Sn4Tl3CsS6 [#2] by r2SCAN+rVV10 => G 8 GPa, modulus of elasticity 21 GPa
BaAgAuS2 [C2/m], Cd substituting for Au, 1 in 6 by r²SCAN => energy of substitution 0.72 eV
Sr2Br3Cl [#12] by r2SCAN+rVV10 shifted to the HSE06 gap => refractive index in the long-wavelength limit 1.73, electronic dielectric constant 3.00, n at 589 nm 1.76, zero-frequency electronic birefringence Δn(0) 0.018, birefringence value (Δn) at λ = 589 nm 0.019, V_d 38
VRuCl6 [#157] by r2SCAN+U+rVV10 shifted to the HSE06 gap => optical absorption edge at 10 μm⁻¹ (direct transitions only) 2.31 eV, η_max of an ideal 0.5 μm thick solar cell (direct transitions only) 25.1 %
Al2Pt2Pd [#127] by r²SCAN => ε″ (interband, 0.5 eV) 71, ε″ (interband, 0.75 eV) 41, ε″ (interband, 1 eV) 24, ε″ (interband, 1.25 eV) 20, ε″ (interband, 1.5 eV) 18, ε″ (interband, 2 eV) 17
film of Pt2Si on Si(111), with Pd segregated at the interface by r²SCAN => specific interface energy γ_i 0.14 J/m^2
IrRh2Fe [#8] by r²SCAN => volume 13.6 Å³ per atom
WMoLa2N6 [#146], fixed Lu2MoWN6 cell by GGA-PBEsol => hole effective mass (harmonic mean over directions) 1.553 m_0, median optical excitation energy 3.110 eV